r²SCAN gives Sc₃Zr₂ in C2/m a single-crystal elastic constant C46 of -0.7 GPa.

r²SCAN gives Pd₃PtGe₄ in Pm a Ge 4p orbital occupancy per atom of 2.6 and an EF-referenced center of mass of the occupied Ge 4p partial DOS of -4.14 eV.

r²SCAN gives La₂GaP in Cmcm an electron–phonon coupling constant λ of 0.34, a relative contribution of the three lowest phonon branches to λ of 31 %, a superconducting critical temperature Tc of 0.00 K, a superconducting Tc from anisotropic theory of 0.20 K, a renormalized Sommerfeld coefficient γ0(1 + λep) of 5.9 mJ/(K² mol of formula units) and a N(EF) for both spins of 0.47 per eV per atom.

r²SCAN gives SrAu₄Si₂ in Cmmm an average QTAIM atomic volume of Sr of 17.2 Å^3, an average QTAIM atomic volume of Au of 22.0 Å^3 and an average QTAIM atomic volume of Si of 15.1 Å^3.

r²SCAN predicts that CrCoRh2 in I4/mmm has a free-carrier plasma energy without interband screening of 6.16 eV, a minimum principal-axis bare plasma energy ħω_p,min of 6.07 eV, a ħω of the lowest plasmon of 10.00 eV, a quasi-static Q_LSPR (−ε1/ε2) at 633 nm of 0.39, a fraction of incident sunlight absorbed by an opaque specimen of 31 % and a T_vis of a 10 nm film of 14 %.

r²SCAN+U and HSE06 gives CuMgMn₃O₈ in Cm a low-frequency dielectric constant of 11.9.

GGA-PBEsol predicts that Ba₃SrLi₃AgAs₄ in Cm (remark: doubtful) has a mean electronic dielectric constant ε∞ of 10.48 and a mean long-wavelength refractive index of 3.237.

r²SCAN predicts that La2Cu2In3 in C2/m has an average QTAIM atomic volume of La of 24.8 Å^3, an average QTAIM atomic volume of Cu of 19.3 Å^3 and an average QTAIM atomic volume of In of 26.0 Å^3.